Compound & Symmetry & Functional & Longitudinal elastic wave velocity [km s⁻¹] & Shear-wave speed [km s⁻¹] & Debye temperature [K] & measured \\
\hline
rock-salt EuTe & Fm-3m & PBE+D3 & 3.21 & 1.92 & 189 & Debye temperature = 134 K (NaCl type, 298 K, diffraction, X-ray Debye-Waller factors) \\
V2CAs & P63/mmc & BLYP & 7.03 & 4.00 & 569 & Debye temperature = 444 K (211 MAX phase, calorimetric) \\